| Compound | Space group | Functional | Result |
|---|---|---|---|
| CaCuCl4 | P21/c | r2SCAN+U+rVV10 | field gradient Vzz (Ca) -2.25 ×10²¹ V/m²; field gradient's asymmetry (Ca) 0.65; quadrupole coupling size (Ca) 2.22 MHz; highest NQR line (Ca) 0.454 MHz; field gradient Vzz (Cu) -14.3 ×10²¹ V/m²; field gradient's asymmetry (Cu) 0.14 |
| monoclinic CeTl2Se3 | C2/m | r2SCAN+rVV10 | electrons per atom (filled shells, Tl 6s) 1.9; band centre from the valence band top (filled shells, Tl 6s) -4.27 eV; electrons per atom (filled shells, Tl 6p) 1.0; electrons per atom (filled shells, Ce 5d) 2.1; electrons per atom (filled shells, Ce 4f) 1.0; band centre from the valence band top (filled shells, Ce 4f) -1.05 eV |
| tetragonal Pt3Hf2 | I4/mmm | r2SCAN | shear modulus 69 GPa; Young's modulus 186 GPa |
| tetragonal Pt3TcPu2Si4 | P-4m2 | r2SCAN | mean Bader charge (Pu) 1.54 e; mean Bader charge (Tc) -0.49 e; mean Bader charge (Pt) -1.91 e; mean Bader charge (Si) 0.79 e |